Computed values

When Ba on Hf's site next to Sr on Hf's site in monoclinic HfO2 (P21/c) is calculated with HSE06, the total magnetisation (charge state -2) is 0 Bohr magnetons and the total magnetisation (charge state -4) is 0 Bohr magnetons.

When the Zr(Si)-H(i) associate in α-quartz SiO2 (P3221) is calculated with HSE06, the total magnetisation (charge state +1) is 0 Bohr magnetons and the total magnetisation (charge state -1) is 0 Bohr magnetons.

When the Mo(W)-Vac(W) associate in 2H-WSe2 (P63/mmc) is calculated with HSE06 (remark: another spin is within 0.1 eV), the total magnetisation (charge state 0) is 4 Bohr magnetons, the total magnetisation (charge state -1) is 3 Bohr magnetons, the total magnetisation (charge state -2) is 2 Bohr magnetons and the total magnetisation (charge state -3) is 1 Bohr magnetons.

We ran HSE06 on the S(Si)-Ni(i) associate in Si and found that its total magnetisation (charge state +2) is 0 Bohr magnetons, its total magnetisation (charge state +1) is 1 Bohr magnetons and its total magnetisation (charge state 0) is 0 Bohr magnetons.

When F(O) in α-Al2O3 (R-3c) is calculated with HSE06, the total magnetisation (charge state +1) is 0 Bohr magnetons and the total magnetisation (charge state -1) is 0 Bohr magnetons.

When the La(Zr)-Y(Zr) associate in zircon-type ZrSiO4 is calculated with HSE06, the total magnetisation (charge state 0) is 2 Bohr magnetons, the total magnetisation (charge state -1) is 1 Bohr magnetons and the total magnetisation (charge state -2) is 0 Bohr magnetons.

We ran HSE06 on the S(O)-Vac(O) associate in beta-Ga2O3 (C2/m) and found that its total magnetisation (charge state +4) is 0 Bohr magnetons, its total magnetisation (charge state +2) is 0 Bohr magnetons and its total magnetisation (charge state 0) is 0 Bohr magnetons.